{"compound": "MgZnAsH", "space_group": "#166", "method": "MACE-MPA-0 (machine-learned potential)", "volume of the conventional unit cell (hexagonal axes) [Å³]": 380.1, "number of atoms in the cell": 24, "volume per atom [Å³]": 15.84}
{"compound": "Mg3Pd4Cd2", "space_group": "#164", "method": "r2SCAN", "cell volume V [Å³]": 150.7, "number of atoms in the cell": 9}
{"compound": "La2GaTe", "space_group": "#63", "method": "r²SCAN+rVV10", "cell volume V [Å³]": 497.1, "number of atoms in the cell": 16, "volume per atom [Å³]": 31.07}
{"compound": "chalcopyrite BeSnAs2", "method": "optB86b-vdW", "unit cell volume [Å³]": 356.5, "number of atoms in the cell": 16, "volume per atom [Å³]": 22.28}
{"compound": "MoFeP", "space_group": "P21/m", "method": "r2SCAN", "unit-cell volume [Å³]": 217.3, "number of formula units Z": 6}
{"compound": "NbFeCoGa", "space_group": "#216", "method": "PBEsol", "conventional cell volume (Z = 4) [Å³]": 201.2}
{"compound": "SnS2O6", "space_group": "#205", "method": "r2SCAN", "cell volume V (Z = 4) [Å³]": 506.9}
{"compound": "Pt2Si3", "space_group": "P63/mmc", "method": "PBEsol", "unit-cell volume [Å³]": 158.0, "number of formula units Z": 2}
{"compound": "Co2PdSi6", "space_group": "#164", "method": "MACE-MPA-0 (machine-learned potential)", "unit-cell volume (Z = 1) [Å³]": 126.0}
{"compound": "Al3RuO6", "space_group": "#146", "method": "r2SCAN", "unit cell volume (hexagonal axes) [Å³]": 273.6, "number of atoms in the cell": 30}
{"compound": "NaSr2Se", "space_group": "#129", "method": "r2SCAN", "volume of the unit cell [Å³]": 629.9, "number of atoms in the cell": 16, "volume per atom [Å³]": 39.37}
{"compound": "Hf4TaOs5", "space_group": "#123", "method": "r2SCAN", "unit cell volume (Z = 1) [Å³]": 168.1}